First-principles data

Task: estimate the r2SCAN+rVV10 result for P4mm BaTiO3(110) on Fddd Sc2Se3(001).
Answer: work of separation (WoS) 1.35 J m-2, shortest distance across the interface 1.92 Å and interface dipole Δ -0.423 eV

Task: estimate the r2SCAN+rVV10 and r2SCAN result for AgMgInSe3 (Cm, No. 8) (remark: signs depend on the cell's orientation).
Answer: piezoelectric tensor component e11 0.25 C/m², piezoelectric tensor component e12 -0.11 C/m², piezoelectric tensor component e13 -0.14 C/m², piezoelectric tensor component e15 -0.08 C/m², piezoelectric tensor component e24 0.13 C/m² and piezoelectric tensor component e26 -0.09 C/m²

Q: What does r2SCAN+rVV10 give for cubic SrTiO3(110)/tetragonal PdS(101), fit 2?
A: The work of separation (WoS) is 0.823 J m-2, the shortest distance across the interface is 2.02 Å and the interface dipole Δ is -0.768 eV.

Task: estimate the r2SCAN+rVV10 result for WTe3O12 (R-3, No. 148).
Answer: mean atomic volume 11.6 Å³ per atom